DFT results

r²SCAN+rVV10 predicts that monoclinic RbIrHCl<sub>6</sub> (Pm) has an electron effective mass for density of states calculations of 4.5 mₑ, a N<sub>c</sub> at room temperature of 2.4e+20 cm⁻³, a CB1–CB2 separation within the CBM spin channel of 2.06 eV, a m<sub>h</sub> of 3.1 mₑ, a density-of-states mass m<sub>d</sub>* for holes of 3.9 mₑ and a N<sub>v</sub> at room temperature of 1.9e+20 cm⁻³.
r²SCAN predicts that pyrochlore Bi<sub>2</sub>Sn<sub>2</sub>O<sub>7</sub> has an electron effective mass for density of states calculations of 0.40 mₑ, a N<sub>c</sub> at room temperature of 6.4e+18 cm⁻³, a gap to the next-higher conduction band of 0.76 eV, a m<sub>h</sub> of 5.2 mₑ, a density-of-states mass m<sub>d</sub>* for holes of 18 mₑ and a N<sub>v</sub> at room temperature of 1.8e+21 cm⁻³.
r²SCAN+U gives BaCrF6 (C2/m) an electron effective mass for density of states calculations of 10 mₑ, a N<sub>c</sub> at room temperature of 8.3e+20 cm⁻³, a CB1–CB2 separation within the CBM spin channel of 2.50 eV, an absolute energy difference between the majority- and minority-spin conduction band edges of 1.50 eV, a m<sub>h</sub> of 6.8 mₑ and a density-of-states mass m<sub>d</sub>* for holes of 4.4 mₑ.
r²SCAN+U gives KMnAs2O7 (P-1) an electron effective mass for density of states calculations of 3.2 mₑ, a N<sub>c</sub> at room temperature of 1.4e+20 cm⁻³, a CB1–CB2 separation within the CBM spin channel of 1.84 eV, a m<sub>h</sub> of 7.3 mₑ, a density-of-states mass m<sub>d</sub>* for holes of 8.2 mₑ and a N<sub>v</sub> at room temperature of 5.9e+20 cm⁻³.
r²SCAN+U predicts that monoclinic SrCr(AsO<sub>4</sub>)<sub>2</sub> (C2/m) has an electron effective mass for density of states calculations of 5.8 mₑ, a N<sub>c</sub> at room temperature of 3.5e+20 cm⁻³, a CB1–CB2 separation within the CBM spin channel of 1.90 eV, a m<sub>h</sub> of 5.3 mₑ, a density-of-states mass m<sub>d</sub>* for holes of 4.5 mₑ and a N<sub>v</sub> at room temperature of 2.4e+20 cm⁻³.
r²SCAN gives cubic RbBaF<sub>6</sub> (rubidium barium fluoride) (Pm-3) an electron effective mass for density of states calculations of 31 mₑ, a N<sub>c</sub> at room temperature of 4.4e+21 cm⁻³, a CB1–CB2 separation within the CBM spin channel of 0.00 eV, a m<sub>h</sub> of 29 mₑ, a density-of-states mass m<sub>d</sub>* for holes of 21 mₑ and a N<sub>v</sub> at room temperature of 2.3e+21 cm⁻³.
r²SCAN gives CdFrLiO2 (C2/m, #12) an electron effective mass for density of states calculations of 0.28 mₑ, a N<sub>c</sub> at room temperature of 3.8e+18 cm⁻³, a gap to the next-higher conduction band of 1.63 eV, a m<sub>h</sub> of 2.7 mₑ, a density-of-states mass m<sub>d</sub>* for holes of 4.4 mₑ and a N<sub>v</sub> at room temperature of 2.3e+20 cm⁻³.
r²SCAN gives triclinic WO<sub>3</sub> an electron effective mass for density of states calculations of 1.6 mₑ, a N<sub>c</sub> at room temperature of 5.2e+19 cm⁻³, a gap to the next-higher conduction band of 0.00 eV, a m<sub>h</sub> of 3.0 mₑ, a density-of-states mass m<sub>d</sub>* for holes of 6.0 mₑ and a N<sub>v</sub> at room temperature of 3.7e+20 cm⁻³.
r²SCAN+rVV10 gives monoclinic C<sub>8</sub>H<sub>8</sub>OS<sub>2</sub> (P2<sub>1</sub>) an electron effective mass for density of states calculations of 6.1 mₑ, a N<sub>c</sub> at room temperature of 3.8e+20 cm⁻³, a gap to the next-higher conduction band of 0.10 eV, a m<sub>h</sub> of 2.4 mₑ, a density-of-states mass m<sub>d</sub>* for holes of 5.0 mₑ and a N<sub>v</sub> at room temperature of 2.8e+20 cm⁻³.
r²SCAN+U gives RbKUBr6 (P-31c) an electron effective mass for density of states calculations of 15 mₑ, a N<sub>c</sub> at room temperature of 1.5e+21 cm⁻³, a CB1–CB2 separation within the CBM spin channel of 0.00 eV, an absolute energy difference between the majority- and minority-spin conduction band edges of 0.99 eV, a m<sub>h</sub> of 43 mₑ and a density-of-states mass m<sub>d</sub>* for holes of 17 mₑ.
r²SCAN+rVV10 predicts that Cs2Cd2Po2S (C2/m) has an electron effective mass for density of states calculations of 0.19 mₑ, a N<sub>c</sub> at room temperature of 2e+18 cm⁻³, a gap to the next-higher conduction band of 0.86 eV, a m<sub>h</sub> of 0.68 mₑ, a density-of-states mass m<sub>d</sub>* for holes of 1.2 mₑ and a N<sub>v</sub> at room temperature of 3.3e+19 cm⁻³.
r²SCAN+rVV10 predicts that monoclinic C<sub>12</sub>H<sub>12</sub>N<sub>2</sub>O<sub>4</sub>S<sub>2</sub> (C2/c) has an electron effective mass for density of states calculations of 5.5 mₑ, a N<sub>c</sub> at room temperature of 3.2e+20 cm⁻³, a gap to the next-higher conduction band of 0.00 eV, a m<sub>h</sub> of 13 mₑ, a density-of-states mass m<sub>d</sub>* for holes of 7.6 mₑ and a N<sub>v</sub> at room temperature of 5.2e+20 cm⁻³.
r²SCAN+rVV10 gives C12H12Cu2N2O10 (P-1) an electron effective mass for density of states calculations of 25 mₑ, a N<sub>c</sub> at room temperature of 3.1e+21 cm⁻³, a CB1–CB2 separation within the CBM spin channel of 0.43 eV, a m<sub>h</sub> of 1.4 mₑ, a density-of-states mass m<sub>d</sub>* for holes of 2.3 mₑ and a N<sub>v</sub> at room temperature of 8.9e+19 cm⁻³.
r²SCAN gives tetragonal RaFe<sub>2</sub>S<sub>4</sub> (radium iron sulfide) (I4/m) an electron effective mass for density of states calculations of 8.3 mₑ, a N<sub>c</sub> at room temperature of 6e+20 cm⁻³, a CB1–CB2 separation within the CBM spin channel of 0.05 eV, a m<sub>h</sub> of 1.9 mₑ, a density-of-states mass m<sub>d</sub>* for holes of 6.4 mₑ and a N<sub>v</sub> at room temperature of 4.1e+20 cm⁻³.
r²SCAN+rVV10 predicts that rhombohedral NaLi<sub>2</sub>TlBr<sub>6</sub> (sodium lithium thallium bromide) (R3) has an electron effective mass for density of states calculations of 0.80 mₑ, a N<sub>c</sub> at room temperature of 1.8e+19 cm⁻³, a gap to the next-higher conduction band of 4.16 eV, a m<sub>h</sub> of 3.3 mₑ, a density-of-states mass m<sub>d</sub>* for holes of 9.0 mₑ and a N<sub>v</sub> at room temperature of 6.7e+20 cm⁻³.
r²SCAN predicts that tetragonal Rb<sub>3</sub>GeF<sub>7</sub> (P4/mbm) has an electron effective mass for density of states calculations of 0.60 mₑ, a N<sub>c</sub> at room temperature of 1.2e+19 cm⁻³, a gap to the next-higher conduction band of 1.26 eV, a m<sub>h</sub> of 5.3 mₑ, a density-of-states mass m<sub>d</sub>* for holes of 21 mₑ and a N<sub>v</sub> at room temperature of 2.5e+21 cm⁻³.
r²SCAN gives tetragonal KBaNpO<sub>4</sub> (potassium barium neptunium oxide) (I4mm) an electron effective mass for density of states calculations of 3.7 mₑ, a N<sub>c</sub> at room temperature of 1.8e+20 cm⁻³, a CB1–CB2 separation within the CBM spin channel of 0.06 eV, an absolute energy difference between the majority- and minority-spin conduction band edges of 0.41 eV, a m<sub>h</sub> of 2.6 mₑ and a density-of-states mass m<sub>d</sub>* for holes of 2.6 mₑ.
r²SCAN gives tetragonal ordered BeTe<sub>0.75</sub>Se<sub>0.25</sub> (P-4m2) an electron effective mass for density of states calculations of 0.48 mₑ, a N<sub>c</sub> at room temperature of 8.2e+18 cm⁻³, a gap to the next-higher conduction band of 0.08 eV, a m<sub>h</sub> of 0.41 mₑ, a density-of-states mass m<sub>d</sub>* for holes of 1.0 mₑ and a N<sub>v</sub> at room temperature of 2.6e+19 cm⁻³.
r²SCAN gives Na2Mn2Se3 (C2/c) an electron effective mass for density of states calculations of 1.2 mₑ, a N<sub>c</sub> at room temperature of 3.1e+19 cm⁻³, a CB1–CB2 separation within the CBM spin channel of 0.01 eV, a m<sub>h</sub> of 2.9 mₑ, a density-of-states mass m<sub>d</sub>* for holes of 3.7 mₑ and a N<sub>v</sub> at room temperature of 1.8e+20 cm⁻³.
r²SCAN predicts that AlBeY2BO7 (P21) has an electron effective mass for density of states calculations of 0.95 mₑ, a N<sub>c</sub> at room temperature of 2.3e+19 cm⁻³, a gap to the next-higher conduction band of 0.37 eV, a m<sub>h</sub> of 5.4 mₑ, a density-of-states mass m<sub>d</sub>* for holes of 8.4 mₑ and a N<sub>v</sub> at room temperature of 6.1e+20 cm⁻³.
r²SCAN+rVV10 gives tetragonal SrSnSe<sub>2</sub> (strontium tin selenide) (P4/mmm) an electron effective mass for density of states calculations of 0.25 mₑ, a N<sub>c</sub> at room temperature of 3.1e+18 cm⁻³, a gap to the next-higher conduction band of 0.24 eV, a m<sub>h</sub> of 0.058 mₑ, a density-of-states mass m<sub>d</sub>* for holes of 0.078 mₑ and a N<sub>v</sub> at room temperature of 5.5e+17 cm⁻³.
r²SCAN predicts that monoclinic Rb<sub>3</sub>Ac<sub>2</sub>InO<sub>6</sub> (rubidium actinium indium oxide) (C2/m) has an electron effective mass for density of states calculations of 0.38 mₑ, a N<sub>c</sub> at room temperature of 5.9e+18 cm⁻³, a gap to the next-higher conduction band of 2.02 eV, a m<sub>h</sub> of 2.4 mₑ, a density-of-states mass m<sub>d</sub>* for holes of 6.5 mₑ and a N<sub>v</sub> at room temperature of 4.2e+20 cm⁻³.
r²SCAN+rVV10 predicts that PbSe (P63mc) has an electron effective mass for density of states calculations of 0.50 mₑ, a N<sub>c</sub> at room temperature of 9e+18 cm⁻³, a gap to the next-higher conduction band of 1.50 eV, a m<sub>h</sub> of 0.30 mₑ, a density-of-states mass m<sub>d</sub>* for holes of 0.84 mₑ and a N<sub>v</sub> at room temperature of 1.9e+19 cm⁻³. Measurements on PbSe (Fm-3m) find a hole mass of 0.34 m_e (300 K).
r²SCAN predicts that Ag2P7 (C2/m) has an electron effective mass for density of states calculations of 0.65 mₑ, a N<sub>c</sub> at room temperature of 1.3e+19 cm⁻³, a gap to the next-higher conduction band of 0.08 eV, a m<sub>h</sub> of 1.0 mₑ, a density-of-states mass m<sub>d</sub>* for holes of 2.2 mₑ and a N<sub>v</sub> at room temperature of 8.1e+19 cm⁻³.
r²SCAN predicts that hexagonal CaY<sub>4</sub>Si<sub>3</sub>O<sub>13</sub> (P6<sub>3</sub>) has an electron effective mass for density of states calculations of 4.9 mₑ, a N<sub>c</sub> at room temperature of 2.7e+20 cm⁻³, a gap to the next-higher conduction band of 0.00 eV, a m<sub>h</sub> of 3.2 mₑ, a density-of-states mass m<sub>d</sub>* for holes of 6.3 mₑ and a N<sub>v</sub> at room temperature of 4e+20 cm⁻³.
r²SCAN+rVV10 gives orthorhombic KGe<sub>3</sub>AsP<sub>2</sub> (Pmc2<sub>1</sub>) an electron effective mass for density of states calculations of 0.50 mₑ, a N<sub>c</sub> at room temperature of 8.7e+18 cm⁻³, a gap to the next-higher conduction band of 0.67 eV, a m<sub>h</sub> of 0.79 mₑ, a density-of-states mass m<sub>d</sub>* for holes of 1.4 mₑ and a N<sub>v</sub> at room temperature of 4.2e+19 cm⁻³.
r²SCAN+rVV10 predicts that AgTe (Pnma) has an electron effective mass for density of states calculations of 0.28 mₑ, a N<sub>c</sub> at room temperature of 3.7e+18 cm⁻³, a gap to the next-higher conduction band of 0.40 eV, a m<sub>h</sub> of 1.1 mₑ, a density-of-states mass m<sub>d</sub>* for holes of 2.1 mₑ and a N<sub>v</sub> at room temperature of 7.8e+19 cm⁻³.
r²SCAN+rVV10 gives TlPuSn2Br8 (P2/m) an electron effective mass for density of states calculations of 13 mₑ, a N<sub>c</sub> at room temperature of 1.2e+21 cm⁻³, a CB1–CB2 separation within the CBM spin channel of 0.03 eV, an absolute energy difference between the majority- and minority-spin conduction band edges of 1.19 eV, a m<sub>h</sub> of 47 mₑ and a density-of-states mass m<sub>d</sub>* for holes of 8.8 mₑ.
r²SCAN+rVV10 predicts that BaSnS3 (Pnma) has an electron effective mass for density of states calculations of 1.6 mₑ, a N<sub>c</sub> at room temperature of 4.9e+19 cm⁻³, a gap to the next-higher conduction band of 0.00 eV, a m<sub>h</sub> of 1.2 mₑ, a density-of-states mass m<sub>d</sub>* for holes of 2.8 mₑ and a N<sub>v</sub> at room temperature of 1.2e+20 cm⁻³.
r²SCAN gives rhombohedral AgZnF<sub>6</sub> (silver zinc fluoride) (R-3) an electron effective mass for density of states calculations of 6.4 mₑ, a N<sub>c</sub> at room temperature of 4.1e+20 cm⁻³, a CB1–CB2 separation within the CBM spin channel of 0.11 eV, a m<sub>h</sub> of 3.4 mₑ, a density-of-states mass m<sub>d</sub>* for holes of 5.6 mₑ and a N<sub>v</sub> at room temperature of 3.4e+20 cm⁻³.
r²SCAN+rVV10 gives CaBiS2F (P4/nmm) an electron effective mass for density of states calculations of 1.1 mₑ, a N<sub>c</sub> at room temperature of 2.9e+19 cm⁻³, a gap to the next-higher conduction band of 0.00 eV, a m<sub>h</sub> of 0.18 mₑ, a density-of-states mass m<sub>d</sub>* for holes of 1.2 mₑ and a N<sub>v</sub> at room temperature of 3.2e+19 cm⁻³.
r²SCAN gives α-PbO2-type MgF<sub>2</sub> an electron effective mass for density of states calculations of 0.53 mₑ, a N<sub>c</sub> at room temperature of 9.8e+18 cm⁻³, a gap to the next-higher conduction band of 4.64 eV, a m<sub>h</sub> of 7.4 mₑ, a density-of-states mass m<sub>d</sub>* for holes of 12 mₑ and a N<sub>v</sub> at room temperature of 1e+21 cm⁻³.